Simulation summary

SrLu2Te4 (C2/m)
functional: r2SCAN+rVV10
conventional cell volume (14 atoms): 490.7 Å³

Rb6MnInO6 (P2/m)
functional: r2SCAN+U
conventional cell volume (28 atoms): 618.0 Å³

wurtzite ZnS (P63mc)
functional: r2SCAN+rVV10
conventional cell volume: 77.44 Å³
number of formula units Z: 2

CsKIn2O2 (Cm)
functional: hybrid DFT (HSE06)
conventional cell volume: 314.8 Å³
number of formula units Z: 2